First-principles data

r2SCAN+rVV10 predicts that RhS4Sb (No. 12) (temp. 300 K) has a cubic forces at classical thermal displacements percent of harmonic of 14, a four phonon percent of heat carrying phonons scattering of 4 and a tunnelling percent of conductivity of 0.00.
r2SCAN+U predicts that Ba2La2NiO12Te2 (No. 148) (temp. 600 K) has a cubic forces at classical thermal displacements percent of harmonic of 21, a four phonon percent of heat carrying phonons scattering of 12 and a tunnelling percent of conductivity of 27.
DFT-r2SCAN predicts that Ag3Sn2Ge3P6 (I-43m) (at 600 K) has a cubic forces at classical thermal displacements percent of harmonic of 24, a four phonon percent of heat carrying phonons scattering of 23 and a tunnelling percent of conductivity of 39.
DFT-r2SCAN predicts that barium copper oxide (BaCu3O4) (No. 65) (temp. 300 K) has a cubic forces at classical thermal displacements percent of harmonic of 20, a four phonon percent of heat carrying phonons scattering of 8 and a tunnelling percent of conductivity of 7.
r2SCAN+U gives FFeO (No. 31) (temp. 600 K) a cubic forces at classical thermal displacements percent of harmonic of 23, a four phonon percent of heat carrying phonons scattering of 15 and a tunnelling percent of conductivity of 14.
DFT-r2SCAN gives ruthenium boride (Ru2B3) (No. 194) (temp. 600 K) a cubic forces at classical thermal displacements percent of harmonic of 18, a four phonon percent of heat carrying phonons scattering of 6 and a tunnelling percent of conductivity of 1.
DFT-r2SCAN predicts that As2O6Pd (No. 162) (temp. 600 K) has a cubic forces at classical thermal displacements percent of harmonic of 16, a four phonon percent of heat carrying phonons scattering of 7 and a tunnelling percent of conductivity of 4.
DFT-r2SCAN predicts that GeN2Sr (No. 15) (temp. 300 K) has a cubic forces at classical thermal displacements percent of harmonic of 14, a four phonon percent of heat carrying phonons scattering of 17 and a tunnelling percent of conductivity of 13.
DFT-r2SCAN predicts that B3Ba3GaO9 (No. 148) (temp. 600 K) has a cubic forces at classical thermal displacements percent of harmonic of 20, a four phonon percent of heat carrying phonons scattering of 9 and a tunnelling percent of conductivity of 26.
r2SCAN+rVV10 predicts that Rb2NaPaTe4 (P2/m) (at 300 K) has a cubic forces at classical thermal displacements percent of harmonic of 24, a four phonon percent of heat carrying phonons scattering of 14 and a tunnelling percent of conductivity of 8.
r2SCAN+rVV10 predicts that potassium yttrium telluride (KYTe2) (No. 166) (temp. 300 K) has a cubic forces at classical thermal displacements percent of harmonic of 22, a four phonon percent of heat carrying phonons scattering of 11 and a tunnelling percent of conductivity of 2.
DFT-r2SCAN gives MoAl4 intermetallic (No. 8) (temp. 300 K) a cubic forces at classical thermal displacements percent of harmonic of 14, a four phonon percent of heat carrying phonons scattering of 5 and a tunnelling percent of conductivity of 9.
DFT-r2SCAN gives zinc manganese sulfide (Zn3MnS4) (No. 156) (temp. 600 K) a cubic forces at classical thermal displacements percent of harmonic of 30, a four phonon percent of heat carrying phonons scattering of 34 and a tunnelling percent of conductivity of 2.
r2SCAN+U gives MnFeTi(PO4)3 (R3c) (at 300 K) a cubic forces at classical thermal displacements percent of harmonic of 13, a four phonon percent of heat carrying phonons scattering of 19 and a tunnelling percent of conductivity of 27.
DFT-r2SCAN predicts that Cu3STe3V (No. 160) (temp. 600 K) has a cubic forces at classical thermal displacements percent of harmonic of 27, a four phonon percent of heat carrying phonons scattering of 18 and a tunnelling percent of conductivity of 2.
DFT-r2SCAN predicts that calcium copper iridium oxide (Ca3CuIrO6) (No. 15) (temp. 300 K) has a cubic forces at classical thermal displacements percent of harmonic of 16, a four phonon percent of heat carrying phonons scattering of 9 and a tunnelling percent of conductivity of 17.